Compound	Symmetry	Case	Theory	Result
Mg2In2SeS4	P-3m1, #164	at T = 300 K	r2SCAN+rVV10	median speed (heat carriers along the worst direction) 1.8 km/s; median lifetime (heat carriers along the worst direction) 84 ps
PrV2O6(IO3)	Pbcm, #57	at T = 600 K	r²SCAN	median speed (heat carriers along the worst direction) 1.8 km/s; median lifetime (heat carriers along the worst direction) 3.6 ps
C49 ZrSi2	-	at T = 600 K	r²SCAN	median speed (heat carriers along the worst direction) 3.4 km/s; median lifetime (heat carriers along the worst direction) 11 ps
In3PS3	Pmn2_1, #31	at T = 300 K	r2SCAN+rVV10	median speed (heat carriers along the worst direction) 1.3 km/s; median lifetime (heat carriers along the worst direction) 23 ps
CrSbSe3	P21/m	at 300 K	r2SCAN+rVV10	median speed (heat carriers along the worst direction) 1.3 km/s; median lifetime (heat carriers along the worst direction) 110 ps
manganese vanadium oxide (MnV4O12)	C2, #5	at T = 300 K	r2SCAN+U	median speed (heat carriers) 2.0 km/s
gold indium gallium oxide (Au2InGaO6)	C2/c, #15	at T = 300 K	r²SCAN	median speed (heat carriers along the worst direction) 1.4 km/s; median lifetime (heat carriers along the worst direction) 4.8 ps
stibioclaudetite (SbAsO3)	P21/c	at 300 K	r2SCAN+rVV10	median speed (heat carriers along the worst direction) 1.1 km/s; median lifetime (heat carriers along the worst direction) 8.6 ps